Calculated properties

Task: estimate the r²SCAN+D3(BJ)-ATM result for vacancy-ordered double perovskite cesium tellurium iodide.
Answer: volume 45.3 Å³ per atom